DFT results

Crystal; Method; Remark; Result
BeTe(110) covered by ErAs; r²SCAN with HSE06 band edges; "this method failed a lab check: a barrier's change between two contacts on one III–V crystal; this method failed a lab check: a barrier's change between two nitrides or other such compounds on Si or Ge; 4f levels left out"; "n-type SBH 0.73 eV; p-type SBH 1.68 eV"
MoTe2(001) [P2_1/m] on top of AlF3(11-20) [R-3c]; r²SCAN+rVV10 with HSE06 band edges; this method failed a lab check: a barrier's change between two metals on one substrate; "n-type SBH 1.40 eV; p-type SBH 9.35 eV"
LaS(100) [Fm-3m] on top of RbDyS2(0001) [R-3m]; r²SCAN+rVV10 with HSE06 band edges; "this method failed a lab check: a barrier's change between two metals on one substrate; 4f levels left out"; "n-type SBH 2.72 eV; p-type SBH 0.423 eV"
Au(111) on YF3(111) (β-YF3 structure); r²SCAN+rVV10 with HSE06 band edges; -; n-type SBH 4.85 eV
Ga(111) [Cmce] on top of WS2(0001) [P6_3/mmc]; r²SCAN+rVV10 with HSE06 band edges; this method failed a lab check: a barrier's change between two metals on one substrate; "n-type SBH 0.42 eV; p-type SBH 1.08 eV"
GaN(000-1) covered by Au2Bi; r²SCAN with HSE06 band edges; this method failed its lab check; "n-type SBH 1.27 eV; p-type SBH 1.88 eV"
TiAl3(001) [I4/mmm] on top of NiO(100) [Fm-3m]; r²SCAN+rVV10 with HSE06 band edges; this method failed a lab check: a barrier's change between two metals on one substrate; "n-type SBH 2.25 eV; p-type SBH 2.38 eV"
AuSn4(001) [Ccce] on top of Ba3V2O8(0001) [R-3m]; r²SCAN+rVV10 with HSE06 band edges; this method failed a lab check: a barrier's change between two metals on one substrate; "n-type SBH 1.76 eV; p-type SBH 3.58 eV"